Simulation summary

r2SCAN run on CuYSb₂ in P4/nmm, tetragonal finished: molar electronic heat capacity Ce = 0.8 J/(mol K)
r2SCAN run on V₄Ta₂Si₃C₃ in C2/c, monoclinic finished: hull distance = 63 meV/atom, cohesive energy Ec = 6.54 eV/atom, D(EF) = 0.54 per eV per atom, bare electronic specific heat coefficient γ = 15.2 mJ/(mol K²), density = 7.96 g cm⁻³, formation energy with SOC = -0.582 eV/atom
r2SCAN run on CuPt₂Rh in R3̄m, rhombohedral finished: hull distance = 48 meV/atom, cohesive energy Ec = 5.25 eV/atom, D(EF) = 1.09 per eV per atom, bare electronic specific heat coefficient γ = 10.24 mJ/(mol K²), density = 16.39 g cm⁻³, formation energy with SOC = -0.071 eV/atom
r2SCAN run on Ca3Zn2In2 in Cmmm finished: hull distance = 37 meV/atom, cohesive energy Ec = 2.43 eV/atom, D(EF) = 0.47 per eV per atom, bare electronic specific heat coefficient γ = 7.70 mJ/(mol K²), density = 4.48 g cm⁻³